Ba2SrZn6 (P6/mmm) | r2SCAN | size of the Sr NMR quadrupolar coupling CQ: 17.3 MHz | highest nuclear quadrupole resonance frequency of strontium: 2.88 MHz | electric field gradient Vzz at Zn: 7.19 ×10²¹ V/m² | EFG asymmetry parameter η at the Zn site: 0.05 | size of the Zn NMR quadrupolar coupling CQ: 21.2 MHz | highest nuclear quadrupole resonance frequency of zinc: 6.36 MHz
monoclinic Y-Pd-Bi compound Y4PdBi (P21/m) | r2SCAN | size of the Bi NMR quadrupolar coupling CQ: 209 MHz | highest nuclear quadrupole resonance frequency of bismuth: 34.8 MHz
monoclinic KCoNpS3 (potassium cobalt neptunium sulfide) (P21/m) | r2SCAN | size of the Co NMR quadrupolar coupling CQ: 33.1 MHz | highest nuclear quadrupole resonance frequency of cobalt: 7.06 MHz
tetragonal AlGaNi2Fe2Mn2 (P-4m2) | r2SCAN | size of the Al NMR quadrupolar coupling CQ: 0.404 MHz | highest nuclear quadrupole resonance frequency of aluminum: 0.112 MHz
orthorhombic TiTa2Nb2B6 (titanium tantalum niobium boride) (Cmmm) | r2SCAN | size of the Ta NMR quadrupolar coupling CQ: 442 MHz | highest nuclear quadrupole resonance frequency of tantalum: 86.8 MHz | electric field gradient Vzz at Nb: -2.51 ×10²¹ V/m² | EFG asymmetry parameter η at the Nb site: 0.96 | size of the Nb NMR quadrupolar coupling CQ: 19.4 MHz | highest nuclear quadrupole resonance frequency of niobium: 2.98 MHz
monoclinic CoAsO2Cl (P21/m) | r2SCAN+U | size of the As NMR quadrupolar coupling CQ: 184 MHz | highest nuclear quadrupole resonance frequency of arsenic: 95.0 MHz | electric field gradient Vzz at Cl: 5.91 ×10²¹ V/m² | EFG asymmetry parameter η at the Cl site: 0.54 | size of the Cl NMR quadrupolar coupling CQ: 11.7 MHz | highest nuclear quadrupole resonance frequency of chlorine: 6.11 MHz
monoclinic SrMnHfN3 (strontium manganese hafnium nitride) (P21/m) | r2SCAN | size of the Mn NMR quadrupolar coupling CQ: 51.5 MHz | highest nuclear quadrupole resonance frequency of manganese: 15.4 MHz | electric field gradient Vzz at Hf: 17.5 ×10²¹ V/m² | EFG asymmetry parameter η at the Hf site: 0.02 | size of the Hf NMR quadrupolar coupling CQ: 1423 MHz | highest nuclear quadrupole resonance frequency of hafnium: 305 MHz
hexagonal ScCoSb (scandium cobalt antimonide) (P-62m) | r2SCAN | size of the Co NMR quadrupolar coupling CQ: 10.6 MHz | highest nuclear quadrupole resonance frequency of cobalt: 2.27 MHz
monoclinic Ac2C2I (C2/c) | r2SCAN+rVV10 | size of the I NMR quadrupolar coupling CQ: 150 MHz | highest nuclear quadrupole resonance frequency of iodine: 40.6 MHz
tetragonal Zr-Co-Pt compound Zr2Co2Pt (P4/mbm) | r2SCAN | size of the Co NMR quadrupolar coupling CQ: 39.2 MHz | highest nuclear quadrupole resonance frequency of cobalt: 8.35 MHz
monoclinic RbBeSnCl5 (rubidium beryllium tin chloride) (C2/c) | r2SCAN+rVV10 | size of the Be NMR quadrupolar coupling CQ: 0.048 MHz | highest nuclear quadrupole resonance frequency of beryllium: 0.025 MHz | electric field gradient Vzz at Sn: -11.5 ×10²¹ V/m² | EFG asymmetry parameter η at the Sn site: 0.30
monoclinic HfEuGe2O7 (C2) | r2SCAN | size of the Hf NMR quadrupolar coupling CQ: 1309 MHz | highest nuclear quadrupole resonance frequency of hafnium: 279 MHz | electric field gradient Vzz at Ge: 5.96 ×10²¹ V/m² | EFG asymmetry parameter η at the Ge site: 0.84 | size of the Ge NMR quadrupolar coupling CQ: 28.3 MHz | highest nuclear quadrupole resonance frequency of germanium: 4.43 MHz
tetragonal La2NiRh4Sb3 (lanthanum nickel rhodium antimonide) (P-4m2) | r2SCAN | size of the Ni NMR quadrupolar coupling CQ: 8.62 MHz | highest nuclear quadrupole resonance frequency of nickel: 4.31 MHz
cubic Fe4P6ON12 (I-43m) | r2SCAN | size of the O NMR quadrupolar coupling CQ: 0.066 MHz | highest nuclear quadrupole resonance frequency of oxygen: 0.019 MHz | electric field gradient Vzz at N: -5.26 ×10²¹ V/m² | EFG asymmetry parameter η at the N site: 0.91 | size of the N NMR quadrupolar coupling CQ: 2.60 MHz | highest nuclear quadrupole resonance frequency of nitrogen: 2.54 MHz
orthorhombic Sr-Ni-In compound SrNiIn3 (Pnma) | r2SCAN | size of the Ni NMR quadrupolar coupling CQ: 6.44 MHz | highest nuclear quadrupole resonance frequency of nickel: 3.22 MHz
BiWSbO6 (C2) | r2SCAN | size of the Sb NMR quadrupolar coupling CQ: 546 MHz | highest nuclear quadrupole resonance frequency of antimony: 160 MHz
CsInSnCl6 (P312) | r2SCAN+rVV10 | size of the In NMR quadrupolar coupling CQ: 7.09 MHz | highest nuclear quadrupole resonance frequency of indium: 1.18 MHz | electric field gradient Vzz at Sn: 2.26 ×10²¹ V/m² | EFG asymmetry parameter η at the Sn site: 0.00 | electric field gradient Vzz at Cl: 9.62 ×10²¹ V/m² | EFG asymmetry parameter η at the Cl site: 0.80
LaZr2Ga2 (I4/mmm) | r2SCAN | size of the Zr NMR quadrupolar coupling CQ: 19.9 MHz | highest nuclear quadrupole resonance frequency of zirconium: 5.97 MHz | electric field gradient Vzz at Ga: 0.03 ×10²¹ V/m²
MnAu6Al (I4/mmm) | r2SCAN | size of the Al NMR quadrupolar coupling CQ: 1.57 MHz | highest nuclear quadrupole resonance frequency of aluminum: 0.470 MHz
monoclinic KCuHgCl5 (potassium copper mercury chloride) (C2/c) | r2SCAN+U+rVV10 | size of the Cu NMR quadrupolar coupling CQ: 94.8 MHz | highest nuclear quadrupole resonance frequency of copper: 47.4 MHz
orthorhombic Sc-Ni-Rh-Pd compound ScNiRhPd (Pmmm) | r2SCAN | size of the Pd NMR quadrupolar coupling CQ: 120 MHz | highest nuclear quadrupole resonance frequency of palladium: 34.5 MHz
triclinic Ag2RhV2Se6 (silver rhodium vanadium selenide) (P-1) | r2SCAN | size of the V NMR quadrupolar coupling CQ: 4.40 MHz | highest nuclear quadrupole resonance frequency of vanadium: 0.936 MHz
tetragonal Hf-Mo-Co compound Hf2MoCo (P4/mmm) | r2SCAN | size of the Mo NMR quadrupolar coupling CQ: 3.07 MHz | highest nuclear quadrupole resonance frequency of molybdenum: 0.922 MHz | electric field gradient Vzz at Co: 5.18 ×10²¹ V/m² | EFG asymmetry parameter η at the Co site: 0.00 | size of the Co NMR quadrupolar coupling CQ: 52.6 MHz | highest nuclear quadrupole resonance frequency of cobalt: 11.3 MHz
CaPdAl4 (Cmcm) | r2SCAN | size of the Pd NMR quadrupolar coupling CQ: 41.2 MHz | highest nuclear quadrupole resonance frequency of palladium: 12.0 MHz
tetragonal Ca-Sc-Au compound CaSc2Au2 (P4/mbm) | r2SCAN | size of the Sc NMR quadrupolar coupling CQ: 13.2 MHz | highest nuclear quadrupole resonance frequency of scandium: 2.83 MHz
monoclinic Ba-Sr-Ir compound BaSrIr (P21/m) | r2SCAN+rVV10 | size of the Sr NMR quadrupolar coupling CQ: 54.6 MHz | highest nuclear quadrupole resonance frequency of strontium: 9.01 MHz
La2MgAl (P4/mmm) | r2SCAN | size of the Mg NMR quadrupolar coupling CQ: 2.96 MHz | highest nuclear quadrupole resonance frequency of magnesium: 0.889 MHz | electric field gradient Vzz at Al: -1.44 ×10²¹ V/m² | EFG asymmetry parameter η at the Al site: 0.00 | size of the Al NMR quadrupolar coupling CQ: 5.11 MHz | highest nuclear quadrupole resonance frequency of aluminum: 1.53 MHz
orthorhombic ScLa2SbO7 (Imma) | r2SCAN | size of the Sb NMR quadrupolar coupling CQ: 159 MHz | highest nuclear quadrupole resonance frequency of antimony: 47.2 MHz
La2TiS5 (Pnma) | r2SCAN | size of the Ti NMR quadrupolar coupling CQ: 17.8 MHz | highest nuclear quadrupole resonance frequency of titanium: 3.64 MHz
monoclinic La2B2C3 (C2/m) | r2SCAN | size of the B NMR quadrupolar coupling CQ: 3.06 MHz | highest nuclear quadrupole resonance frequency of boron: 1.53 MHz
tetragonal Sc-Mg-Zr-Zn compound ScMgZrZn (P4mm) | r2SCAN | size of the Mg NMR quadrupolar coupling CQ: 0.194 MHz | highest nuclear quadrupole resonance frequency of magnesium: 0.058 MHz | electric field gradient Vzz at Zr: 1.80 ×10²¹ V/m² | EFG asymmetry parameter η at the Zr site: 0.00 | size of the Zr NMR quadrupolar coupling CQ: 7.67 MHz | highest nuclear quadrupole resonance frequency of zirconium: 2.30 MHz
triclinic Cs2ThS4H2 (P-1) | r2SCAN+rVV10 | size of the Th NMR quadrupolar coupling CQ: 1709 MHz | highest nuclear quadrupole resonance frequency of thorium: 475 MHz | electric field gradient Vzz at H: 2.17 ×10²¹ V/m² | EFG asymmetry parameter η at the H site: 0.04 | size of the H NMR quadrupolar coupling CQ: 0.150 MHz | highest nuclear quadrupole resonance frequency of hydrogen: 0.114 MHz